First-principles data

At the MACE-MPA-0 (machine-learned potential) level, La4Mn3FeSi4 (Pmm2) shows a volume of the conventional unit cell of 249.1 Å³, a number of atoms in the cell of 12 and a volume per atom of 20.76 Å³.
According to DFT-PBE, ZrWMo2N4 (P-3m1) has a cell volume V (8 atoms) of 84.85 Å³.
At the DFT-PBEsol level, InGa3Al2P6 (Cm) shows a unit cell volume (Z = 2) of 504.8 Å³.
At the DFT-r2SCAN level, SrGa2As2O7 (R32) shows a unit cell volume (hexagonal axes) of 582.8 Å³ and a number of formula units Z of 3.